Simulation summary

Task: estimate the HSE06+D3 result for Be2SbI (I-42d, #122).
Answer: formation energy 0.02 eV/atom

Q: What does r2SCAN give for Sc4Ru2PdCu (R-3m, #166)?
A: The formation energy is -0.64 eV/atom.

Task: estimate the r2SCAN+D3(BJ) result for W5Se2 (I4/mmm, #139).
Answer: formation energy 0.06 eV/atom

Task: estimate the r2SCAN+rVV10 result for Cs3Ca2CdBr9 (P-3m1).
Answer: formation energy -1.99 eV/atom

Q: What does HSE06 give for Ta5Cu (C2/m, #12)?
A: The formation energy is 0.16 eV/atom.

Q: What does r2SCAN give for CaY5Pd6 (Immm)?
A: The formation energy is -0.86 eV/atom.

Task: estimate the r2SCAN result for LaPt3As (I4mm, #107).
Answer: formation energy -0.96 eV/atom

Q: What does PBEsol give for Al5AsSb4 (R3m, #160)?
A: The formation energy is -0.16 eV/atom.

Task: estimate the SevenNet-0 (machine-learned potential) result for CdHg3S3Se (R3m, #160).
Answer: formation energy -0.11 eV/atom

Q: What does MACE-MPA-0 (machine-learned potential) give for CaYSeS (P4/mmm, #123) ((1,1) superlattice)?
A: The formation energy is -1.95 eV/atom.

Task: estimate the r2SCAN+rVV10 result for Y8SiBi3Te4 (R-3m, #166).
Answer: formation energy -1.37 eV/atom

Q: What does r2SCAN give for NaRhSe2 (P-3m1, #164)?
A: The formation energy is -0.85 eV/atom.

Q: What does vdW-DF3-opt2 give for Ruddlesden–Popper Sr3Ti2O7?
A: The formation energy is -3.36 eV/atom.

Task: estimate the r2SCAN+rVV10 result for UAsTe (P4/nmm, #129).
Answer: formation energy -0.98 eV/atom

Task: estimate the MACE-MPA-0 (machine-learned potential) result for LaN2 (I4/mmm).
Answer: formation energy -0.93 eV/atom

Task: estimate the r2SCAN+rVV10, corrected for spin-orbit coupling result for monoclinic tungsten(IV) oxide (P21/c, #14).
Answer: formation energy -2.12 eV/atom
In experiments on WO2 (P21/c), the formation enthalpy is -563 kJ/mol (298 K).

Q: What does LDA give for Sc4In3Al (P4/mmm, #123)?
A: The formation energy is -0.52 eV/atom.

Task: estimate the r2SCAN result for MgAgP (P4/nmm).
Answer: formation energy -0.34 eV/atom

Q: What does HSE06 give for MgHN (Ama2, #40) (remark: doubtful: it includes the strain energy of another functional's geometry)?
A: The formation energy is -0.67 eV/atom.

Q: What does r2SCAN give for AcNpN3 (R-3c, #167)?
A: The formation energy is -1.54 eV/atom.

Task: estimate the r2SCAN+U+rVV10 result for Pb3TiO4 (Pnma, #62).
Answer: formation energy -1.89 eV/atom

Task: estimate the r2SCAN+rVV10 result for K2BiPuS4 (P2/m, #10).
Answer: formation energy -1.47 eV/atom

Task: estimate the r2SCAN result for LaPdCrO6 (P-31c).
Answer: formation energy -1.94 eV/atom

Task: estimate the LDA result for lithium tetraselenophosphate (I-42m, #121).
Answer: formation energy -0.75 eV/atom

Q: What does r2SCAN+D3(BJ) give for a 2D slab of niobium(IV) sulfide (R3m, #160) (layer number N = 1)?
A: The formation energy is -1.16 eV/atom.

Task: estimate the HSE06 result for RbTbSe2 (R-3m, #166).
Answer: formation energy -1.95 eV/atom

Q: What does r2SCAN give for Y7B (R-3m, #166)?
A: The formation energy is 0.03 eV/atom.

Q: What does RPA@r2SCAN give for strontium metatantalate (P4/mmm, #123)?
A: The formation energy is -3.20 eV/atom.

Q: What does r2SCAN give for BaPdF4 (I4/mcm, #140)?
A: The formation energy is -2.82 eV/atom.

Task: estimate the r2SCAN result for Er5Ni3Al3Ge4 (Pmmn, #59).
Answer: formation energy -0.85 eV/atom

Q: What does r2SCAN give for Gd3Pd6Sb5 (Pmmn)?
A: The formation energy is -0.89 eV/atom.

Q: What does MACE-MPA-0 (machine-learned potential) give for BeLi2GeSe4 (Ama2, #40) (remark: doubtful: it relaxed to a cell whose proportions differ from the given one's by over 8%)?
A: The formation energy is -0.70 eV/atom.